{"formula": "ScNi4Ir", "sg": "F-43m", "xc": "r2SCAN", "G [GPa]": 98.4, "Young's modulus (Y) [GPa]": 254, "Poisson coefficient": 0.29, "density [g/cc]": 10.5, "bulk modulus of elasticity [GPa]": 204, "elastic anisotropy (universal index)": 0.02}
{"formula": "Sr3SnS4", "sg": "Pmm2", "xc": "r2SCAN+rVV10", "G [GPa]": 29.9, "Young's modulus (Y) [GPa]": 75.2, "Poisson coefficient": 0.26, "density [g/cc]": 3.96, "bulk modulus of elasticity [GPa]": 51.8, "elastic anisotropy (universal index)": 1.1}
{"formula": "Cs3In2Cl9", "sg": "R-3c", "xc": "r2SCAN+rVV10", "G [GPa]": 10.1, "Young's modulus (Y) [GPa]": 25.5, "Poisson coefficient": 0.27, "density [g/cc]": 3.79, "bulk modulus of elasticity [GPa]": 18.1, "elastic anisotropy (universal index)": 0.25}
{"formula": "Mg2CrV3O8", "sg": "R-3", "xc": "r2SCAN+U", "G [GPa]": 70.6, "Young's modulus (Y) [GPa]": 187, "Poisson coefficient": 0.33, "density [g/cc]": 4.26, "bulk modulus of elasticity [GPa]": 180, "elastic anisotropy (universal index)": 0.41}